Simulation summary

formula	space group	method	remark	result
ScAl2GaO6	Cm	PBEsol	-	conventional cell volume (Z = 2) 198.0 Å³; volume per atom 9.901 Å³
SrWO4	P4/nbm	r2SCAN+rVV10	-	conventional cell volume 171.4 Å³; number of atoms in the cell 12
D1a WNi4	-	r2SCAN+SOC	-	conventional cell volume 113.5 Å³; number of atoms in the cell 10
Cd5S3Se2	R3m	PBE	-	conventional cell volume (hexagonal axes, 30 atoms) 828.5 Å³
KYNi2Te4	P4mm	r2SCAN+rVV10	-	conventional cell volume 200.6 Å³; number of formula units Z 1
BaCu3O4	Cmmm	PBEsol	-	conventional cell volume 235.6 Å³; number of atoms in the cell 16
AlIn3Sb4	P-43m	PET-OMAD-S (machine-learned potential)	-	conventional cell volume 264.6 Å³; number of formula units Z 1
Nb2Pt2S4Te3Se	P1	rev-vdW-DF2	doubtful: it relaxed to a cell whose proportions differ from the given one's by over 8%	conventional cell volume 264.0 Å³; number of atoms in the cell 12; volume per atom 22.00 Å³
Ca5Cu	P4/mmm	HSE06	-	conventional cell volume 220.2 Å³; number of formula units Z 1
Pd3Au2InSn2	Pmm2	SevenNet-0 (machine-learned potential)	-	conventional cell volume 153.5 Å³; number of atoms in the cell 8
Nb2WMoS8	Cm	PBE+D3(BJ)	-	conventional cell volume 425.0 Å³; number of atoms in the cell 24
Np2Pu3NbN6	C2/m	r2SCAN	-	conventional cell volume 340.8 Å³; number of formula units Z 2
Ta3GaC2	P-3m1	r2SCAN	-	conventional cell volume (6 atoms) 79.38 Å³; volume per atom 13.23 Å³
Sc2BiSe	P6_3/mmc	r2SCAN	-	conventional cell volume 188.8 Å³; number of formula units Z 2
Rb2SnCl6	Fm-3m	r2SCAN+rVV10	-	conventional cell volume (Z = 4) 1005 Å³
PtNiGeSi	P21/m	MACE-MPA-0 (machine-learned potential)	-	conventional cell volume (8 atoms) 116.4 Å³